| Crystal | Space group | Method | Result |
|---|---|---|---|
| NiCuAg$_{3}$ | P$\bar{3}$ | r2SCAN | conventional cell volume (80 atoms) 1182 Å³ |
| In$_{2}$GaAlP$_{4}$ | Pmm2 | GFN1-xTB (tight binding) | conventional cell volume 190.7 Å³; number of atoms in the cell 8 |
| scandium orthoniobate | Pmn2$_{1}$ | PBEsol | conventional cell volume (Z = 2) 135.6 Å³; volume per atom 11.30 Å³ |
| LuZr$_{3}$N$_{4}$ | Cmmm | MACE-MPA-0 (machine-learned potential) | conventional cell volume 197.4 Å³; number of formula units Z 2 |
| Sc3Ni2Zn3 | Cmcm | r2SCAN | conventional cell volume (Z = 4) 526.4 Å³ |
| lithium tetrafluoroaurate | P$\bar{4}$2c | r2SCAN | conventional cell volume 224.9 Å³; number of formula units Z 2 |
| Ni$_{3}$Pb$_{2}$O$_{2}$ | R$\bar{3}$m | PBEsol | conventional cell volume (hexagonal axes, 21 atoms) 328.9 Å³ |
| C5H8Se3 | C2/c | SevenNet-l3i5+D3(BJ) (machine-learned potential) | conventional cell volume 823.1 Å³; number of atoms in the cell 64; volume per atom 12.86 Å³ |